Formula; Symmetry; Functional; Result
GePS; Pnna, orthorhombic; r²SCAN+rVV10; "phosphorus electric field gradient (Vzz) -7.54 ×10²¹ V/m²; asymmetry parameter of the electric field gradient at P 0.44; sulfur electric field gradient (Vzz) -15.9 ×10²¹ V/m²; asymmetry parameter of the electric field gradient at S 0.40; magnitude of e²qQ/h at the S site 26.6 MHz; highest NQR transition frequency for S 13.7 MHz"
ScMg2Au2; Pmmn, orthorhombic; DFT-r2SCAN; "scandium electric field gradient (Vzz) -1.77 ×10²¹ V/m²; asymmetry parameter of the electric field gradient at Sc 0.66; magnitude of e²qQ/h at the Sc site 9.42 MHz; highest NQR transition frequency for Sc 1.93 MHz"
La4AuGeO; Cmcm, orthorhombic; DFT-r2SCAN; "germanium electric field gradient (Vzz) -6.97 ×10²¹ V/m²; asymmetry parameter of the electric field gradient at Ge 0.08; magnitude of e²qQ/h at the Ge site 33.0 MHz; highest NQR transition frequency for Ge 5.50 MHz; oxygen electric field gradient (Vzz) 4.59 ×10²¹ V/m²; asymmetry parameter of the electric field gradient at O 0.01"
La2Rh3AuSb4; P-4m2, tetragonal; DFT-r2SCAN; "lanthanum electric field gradient (Vzz) -1.63 ×10²¹ V/m²; asymmetry parameter of the electric field gradient at La 0.26; magnitude of e²qQ/h at the La site 8.13 MHz; highest NQR transition frequency for La 1.73 MHz"
YScBiTe; R3m, rhombohedral; r²SCAN+rVV10; "yttrium electric field gradient (Vzz) -1.66 ×10²¹ V/m²; asymmetry parameter of the electric field gradient at Y 0.00; scandium electric field gradient (Vzz) -0.36 ×10²¹ V/m²; asymmetry parameter of the electric field gradient at Sc 0.00; magnitude of e²qQ/h at the Sc site 1.90 MHz; highest NQR transition frequency for Sc 0.408 MHz"
Ni4Pt3Zn; C2, monoclinic; DFT-r2SCAN; "zinc electric field gradient (Vzz) 1.78 ×10²¹ V/m²; asymmetry parameter of the electric field gradient at Zn 0.76; magnitude of e²qQ/h at the Zn site 5.24 MHz; highest NQR transition frequency for Zn 1.44 MHz"
Y2RuRhGa; Imm2, orthorhombic; DFT-r2SCAN; "rhodium electric field gradient (Vzz) -15.8 ×10²¹ V/m²; asymmetry parameter of the electric field gradient at Rh 0.65; gallium electric field gradient (Vzz) 12.3 ×10²¹ V/m²; asymmetry parameter of the electric field gradient at Ga 0.53; magnitude of e²qQ/h at the Ga site 50.7 MHz; highest NQR transition frequency for Ga 26.5 MHz"
Rb3LiNp2S6; C2/m, monoclinic; r²SCAN+rVV10; "lithium electric field gradient (Vzz) 0.036 ×10²¹ V/m²; asymmetry parameter of the electric field gradient at Li 0.49; magnitude of e²qQ/h at the Li site 0.035 MHz; highest NQR transition frequency for Li 0.018 MHz"
YRuIrGa2; I-4m2; DFT-r2SCAN; "gallium electric field gradient (Vzz) 4.14 ×10²¹ V/m²; asymmetry parameter of the electric field gradient at Ga 0.06; magnitude of e²qQ/h at the Ga site 17.1 MHz; highest NQR transition frequency for Ga 8.56 MHz"
Zr3As2P; P-3m1, trigonal; DFT-r2SCAN; "arsenic electric field gradient (Vzz) -0.07 ×10²¹ V/m²; asymmetry parameter of the electric field gradient at As 0.00; magnitude of e²qQ/h at the As site 0.497 MHz; highest NQR transition frequency for As 0.249 MHz; phosphorus electric field gradient (Vzz) 0.11 ×10²¹ V/m²; asymmetry parameter of the electric field gradient at P 0.00"
NiGa2Al6; P-62m, hexagonal; DFT-r2SCAN; "nickel electric field gradient (Vzz) 1.14 ×10²¹ V/m²; asymmetry parameter of the electric field gradient at Ni 0.00; magnitude of e²qQ/h at the Ni site 4.45 MHz; highest NQR transition frequency for Ni 2.23 MHz; gallium electric field gradient (Vzz) 5.63 ×10²¹ V/m²; asymmetry parameter of the electric field gradient at Ga 0.00"
Rb2KHfOF5; I4mm, tetragonal; DFT-r2SCAN; "oxygen electric field gradient (Vzz) -4.88 ×10²¹ V/m²; asymmetry parameter of the electric field gradient at O 0.00; magnitude of e²qQ/h at the O site 3.02 MHz; highest NQR transition frequency for O 0.905 MHz"
YBi2Cu2O4Se2; I4/mmm, tetragonal; DFT-r2SCAN; "yttrium electric field gradient (Vzz) -2.29 ×10²¹ V/m²; asymmetry parameter of the electric field gradient at Y 0.00; bismuth electric field gradient (Vzz) -24.3 ×10²¹ V/m²; asymmetry parameter of the electric field gradient at Bi 0.00; magnitude of e²qQ/h at the Bi site 248 MHz; highest NQR transition frequency for Bi 41.4 MHz"
SrCr2O7; P42/nmc; DFT-r2SCAN; "strontium electric field gradient (Vzz) 6.04 ×10²¹ V/m²; asymmetry parameter of the electric field gradient at Sr 0.13; magnitude of e²qQ/h at the Sr site 44.5 MHz; highest NQR transition frequency for Sr 7.41 MHz"
CaSc2GaO; P4/mmm, tetragonal; DFT-r2SCAN; "calcium electric field gradient (Vzz) -1.55 ×10²¹ V/m²; asymmetry parameter of the electric field gradient at Ca 0.00; magnitude of e²qQ/h at the Ca site 1.53 MHz; highest NQR transition frequency for Ca 0.328 MHz; scandium electric field gradient (Vzz) -3.36 ×10²¹ V/m²; asymmetry parameter of the electric field gradient at Sc 0.85"
Co3FeSe4; Cm, monoclinic; DFT-r2SCAN; "iron electric field gradient (Vzz) -2.25 ×10²¹ V/m²; asymmetry parameter of the electric field gradient at Fe 0.41"